First-principles data

Cu2MgSiSe2S2 (space group C2) | HSE06 | unit cell volume (Z = 2) 328.0 Å³
BaCu2As2 (space group I4/mmm) | PBEsol | unit cell volume (10 atoms) 198.3 Å³
orthorhombic La₄Zn₃Cu (space group Pmm2, no. 25) | PBEsol | unit cell volume (Z = 1) 197.6 Å³
cubic PtSi (space group Pm-3m, no. 221) | PBEsol | unit cell volume (2 atoms) 28.25 Å³ | volume per atom 14.12 Å³
tetragonal Ru₂IrSi₃ (space group P4/mmm, no. 123) | rev-vdW-DF2 | unit cell volume (Z = 1) 77.45 Å³
orthorhombic perovskite ScCrO₃ | PBE | unit cell volume 202.0 Å³ | number of atoms in the cell 20 | volume per atom 10.10 Å³
CsEuZnS3 (space group Cmcm) | r2SCAN+rVV10 | unit cell volume 665.3 Å³ | number of atoms in the cell 24
monoclinic Sr₂Zn₃CdGe₂Si₂ (space group C2, no. 5) | PBEsol | unit cell volume 399.5 Å³ | number of formula units Z 2 | volume per atom 19.98 Å³
PbCrO4 (space group P21/c) | r2SCAN+rVV10 | unit cell volume (24 atoms) 343.4 Å³ | volume per atom 14.31 Å³
cubic CuZn₆ (space group Fm-3m, no. 225) | PET-MAD-S 1.6 (machine-learned potential) | unit cell volume (28 atoms) 411.8 Å³
chalcopyrite InGaP2 (space group I-42d) | LDA | unit cell volume 355.1 Å³ | number of atoms in the cell 16 | volume per atom 22.20 Å³
orthorhombic Zn₃SbTe₂ (space group Cmc2₁, no. 36) | r2SCAN | unit cell volume 679.2 Å³ | number of atoms in the cell 24
hexagonal Hf₄N₂AsS (space group P-6m2, no. 187) | LDA | unit cell volume 112.9 Å³ | number of atoms in the cell 8
rhombohedral BaYS₂ (space group R-3m, no. 166) | PBEsol | unit cell volume (hexagonal axes, 12 atoms) 298.2 Å³
CoW(PO4)2 (space group P21/m) | r2SCAN+U | unit cell volume 284.4 Å³ | number of atoms in the cell 24
monoclinic NaTaMoO₆ (space group Cc, no. 9) | HSE06 | unit cell volume 515.2 Å³ | number of formula units Z 4